First-principles data

At the DFT-r2SCAN level, In4RhMg (#51) shows an interband ε2 (3 eV) of 16 and an interband ε2 (5 eV) of 5.3. At the DFT-r2SCAN level, RhLaCa2O6 (#14) shows a bulk over shear modulus of 2.52, a longitudinal sound speed of 6.09 km/s, a transverse sound speed of 3.10 km/s, a mean sound speed of 3.48 km/s, a Debye temperature of 434 K and a minimum lattice thermal conductivity of 1.2 W/(m K). According to r²SCAN+rVV10, BiSnGaTe (#160) has an electrons per atom (filled shells, Te 5p) of 4.2 and a band centre from the Fermi level (filled shells, Te 5p) of -3.34 eV. According to DFT-r2SCAN, In2Co3B2 (#65) has a calculated band gap of 0.00 eV. At the HSE06 + spin-orbit coupling level, In0.8125Ga0.1875As/In0.4375Al0.5625As0.1875Sb0.8125 on InAs(001) shows an electron barrier from the first layer into the second of 1.186 eV, a hole barrier from the first layer into the second of -0.355 eV, a calculated first layer's gap of 0.262 eV and a calculated second layer's gap of 1.094 eV. At the HSEsol level, Ba2ScO3F (P4/nmm) (-1.6% uniaxial strain along [001]) shows a calculated smallest direct gap of 5.242 eV, an energy relative to the unstrained cell of 1.445 meV/atom and a uniaxial stress, positive in tension of -1.849 GPa. According to r²SCAN+rVV10 with HSE06 band edges, P63/mmc Mg3BN3(10-12) on P42/nmc HfO2(001), fit 2 has a valence offset (film less substrate) of 2.63 eV and a conduction offset (film less substrate) of -1.10 eV. According to r²SCAN+rVV10, the PtTe2/1L-ZrS3 contact has a unrelaxed work of separation of 0.329 J/m², a spacing of 3.20 Å, a work function of the contact of 4.40 eV and a change of vacuum level on adding the sheet of 0.383 eV. According to DFT-r2SCAN, SrP3 (#12) (300 K) has a lattice thermal conductivity within one 100 nm grain (a) of 1.6 W/(m K), a lattice thermal conductivity within one 100 nm grain (b) of 2.0 W/(m K) and a lattice thermal conductivity within one 100 nm grain (c) of 2.0 W/(m K). According to DFT-r2SCAN, GaCa (#139) has an absorption of a small sphere in water (400 to 700 nm) of 23 μm²/μm³ and an absorption of a small sphere in water (700 to 1350 nm) of 4.9 μm²/μm³. At the HSE06 + spin-orbit coupling level, mobile holes (h⁺) in Ge2TeSe (#166) shows a highest power factor over relaxation time (with a coefficient of at least 100 microvolt per K, 300 K) of 5.2 ×10¹⁰ W/(m K² s). According to r²SCAN+rVV10, K7Fe5S10 (C2/c) has a net moment of 0.00 μB per atom. At the DFT-r2SCAN level, GdAu2S4O16 (#12) shows a field gradient Vzz (Gd) of 2.58 ×10²¹ V/m², a field gradient's asymmetry (Gd) of 0.65, a quadrupole coupling size (Gd) of 79.2 MHz, a highest NQR line (Gd) of 42.3 MHz, a field gradient Vzz (S) of 2.76 ×10²¹ V/m² and a field gradient's asymmetry (S) of 0.41. According to DFT-r2SCAN, Ba2MgAgAu (P4/nmm) has an electrons per atom (filled shells, Ba 5p) of 6.0, a band centre from the Fermi level (filled shells, Ba 5p) of -14.34 eV, an electrons per atom (filled shells, Ag 4d) of 9.9, a band centre from the Fermi level (filled shells, Ag 4d) of -5.02 eV, an electrons per atom (filled shells, Au 5d) of 9.9 and a band centre from the Fermi level (filled shells, Au 5d) of -4.83 eV. At the DFT-r2SCAN level, Ni5Ca2C3 (#127) shows an interband ε2 (3 eV) of 7.8 and an interband ε2 (5 eV) of 3.6. According to rVV10, CrTe5 (Cmcm) has a volume of 31.9 Å³ per atom. According to DFT-HSE06, HfSrNa2S4 (#10) has a calculated band gap of 2.24 eV. According to DFT-r2SCAN, GaCoNd (#62) has a mean Bader basin volume (Nd) of 20.6 Å³, a mean Bader basin volume (Co) of 17.4 Å³ and a mean Bader basin volume (Ga) of 20.4 Å³. At the SevenNet-l3i5 (machine-learned potential) level, AlAu5NiRu (#25) shows a bulk modulus of 155 GPa. According to r²SCAN + spin-orbit coupling, mobile holes (h⁺) in Pd2Ni2TiZr2As4 (#6) (remark: The undoped crystal's own electrons and holes change the coefficient by 10 μV/K or more up to 10²⁰ per cm³ at 300 K, up to 10²¹ at 600 K and up to 10²¹ at 900 K, and the second set's often at heavier doping and lower temperature too. Those values, of which some even have their sign reversed, hang on the overlap, and on giving electrons and holes the same relaxation time. r2SCAN can close a real gap. HSE06 gives these bands no gap) has a Seebeck coefficient at 300 K (doping 1e+18 per cm³) of -1 μV/K, a Seebeck coefficient at 300 K (doping 1e+19 per cm³) of 0 μV/K, a Seebeck coefficient at 300 K (doping 1e+20 per cm³) of 10 μV/K and a Seebeck coefficient at 300 K (doping 1e+21 per cm³) of 39 μV/K. At the r²SCAN with HSE06 band edges level, a Cl_O center in YP5O14 (#15) (8f site at (0.08, 0.07, 0.09), most favorable growth conditions for the defect) shows a formation energy with Fermi level at valence band top (charge +1) of -2.00 eV, a formation energy with Fermi level at valence band top (charge 0) of 2.54 eV and a formation energy with Fermi level at valence band top (charge -1) of 6.17 eV. According to DFT-r2SCAN, half-Heusler InLiSi has a nearest neighbours (In–Si) of 2.70 Å and a nearest neighbours (Li–Si) of 2.70 Å. At the r²SCAN+rVV10 with HSE06 band edges level, a C_O center in PtO2N2 (#166) (remark: further charges may be stable) shows a transition level above valence band (0/-1) of 2.34 eV and a transition level below conduction band (0/-1) of 1.01 eV. According to DFT-r2SCAN, Ta on Ga's site in amorphous Ga2O3 (mean over sites, Fermi level at the valence band's top, against bcc Ta and α-Ga) (remark: the same calculation in HSE06 failed its lab check; a learned potential made the glass) has a formation energy (charge +2) of -6.12 eV and a formation energy (charge 0) of -0.26 eV.